Computed values

Calculations on a Tm2Mo2C3(100) slab [C2/m] (outermost layer Tm, subsurface Mo) with r2SCAN yield a work function of 4.10 eV.

Calculations on a FeNi2(310) slab [C2/m] (outermost layer FeNi2, subsurface FeNi2) with r2SCAN yield a work function of 4.98 eV.

Calculations on a MnAs2(011) slab [Pnnm] with r2SCAN yield a work function of 4.92 eV.

Calculations on the (101) surface of Y5Al2Sb [I4/mcm] (ending in half a plane of Y over Y and Al) with r2SCAN yield a work function of 2.91 eV.

With LDA, we obtain for a (001)-cut slab of Au3Cu2 (thickness ≈ 13 Å, indexed as {111} in the underlying tetragonal cell) a work function of 5.23 eV.

With r2SCAN, we obtain for an orthorhombic Pt3Si(031) slab a work function of 5.31 eV.

With LDA, we obtain for an YCo2AlC(100) slab [Cmcm] (slab thickness = 3.8 Å) a work function of 4.01 eV.

Calculations on an ordered Hf0.5Ti0.5Nb(310) slab [F-43m] with PBEsol yield a work function of 3.70 eV.

With r2SCAN+rVV10, we obtain for a Bi3S4(0001) slab [R-3m] a work function of 4.84 eV.

Calculations on a RuIrO4(010) slab [Cmmm] (outermost layer O, subsurface RuIrO2) with r2SCAN yield a work function of 5.59 eV.

With r2SCAN+D3(BJ)-ATM, we obtain for a MgYPd4Sn2(11-20) slab [R-3m] (slab thickness = 6.9 Å) a work function of 4.05 eV.

With PBEsol, we obtain for the (101) surface of Ti3Fe2Al [P4/mmm] (11.1 Å film) a work function of 3.90 eV.

With r2SCAN, we obtain for the (001) surface of Ca2Zn3Ga [Cm] (ending in Ca over Zn) a work function of 2.83 eV.

Calculations on the (001) surface of ScAg2Zn [Cmcm] (9.2 Å film) with mTASK yield a work function of 3.68 eV.

Calculations on a Ti2S3(11-23) slab [R-3] (outermost layer a half-occupied layer of Ti, subsurface 3 S) with r2SCAN yield a work function of 4.71 eV.

Calculations on the (11-20) surface of La3ZnGa2 [P-3m1] with r2SCAN yield a work function of 2.87 eV.